| formula | symmetry | method | result |
|---|---|---|---|
| AgSb3 | R-3m | r2SCAN+rVV10 | conventional cell volume (hexagonal axes, Z = 3) 310.6 Å³ |
| BiSbSi$_3$S$_9$ | P6$_3$ | DFT (PBEsol) | conventional cell volume 712.7 Å³; number of atoms in the cell 28 |
| SnHgAg$_2$Te$_2$Se$_2$ | P1 | HSE06+D3 | conventional cell volume 235.4 Å³; number of atoms in the cell 8; volume per atom 29.43 Å³ |
| SnInPd$_2$ | P4/mmm | MACE-MPA-0 (machine-learned potential) | conventional cell volume (8 atoms) 152.9 Å³ |
| Li$_3$PSe$_4$ | P$\bar{4}$3m | r2SCAN+rVV10 | conventional cell volume (Z = 1) 237.8 Å³; volume per atom 29.72 Å³ |
| Ba7Nb28O43 | P2/m | r2SCAN meta-GGA | conventional cell volume 1019 Å³; number of atoms in the cell 78 |
| MgTaPt2 | P4/mmm | DFT (PBEsol) | conventional cell volume (Z = 1) 62.62 Å³ |
| CaTlI$_3$ | Cmcm | r2SCAN+rVV10 | conventional cell volume (20 atoms) 778.6 Å³; volume per atom 38.93 Å³ |
| In$_2$Sb$_2$Te$_5$ | P$\bar{3}$m1 | vdW-DF-cx | conventional cell volume 277.6 Å³; number of formula units Z 1; volume per atom 30.84 Å³ |
| Ni2CuAl4 | R-3m | DFT (PBEsol) | conventional cell volume (hexagonal axes, Z = 3) 279.0 Å³ |
| Be$_{11}$CaSe$_{12}$ | R$\bar{3}$c | HSE06 hybrid DFT | conventional cell volume (hexagonal axes, 144 atoms) 2671 Å³; volume per atom 18.55 Å³ |
| Bi$_2$FeW | P3m1 | r2SCAN+rVV10 | conventional cell volume (Z = 20) 1975 Å³; volume per atom 24.69 Å³ |